DFT results

DD-RSH-CAM gives Pb2O3 (dilead trioxide) (P2_1/c) a theoretical band gap energy Eg from DD-RSH-CAM of 2.52 eV.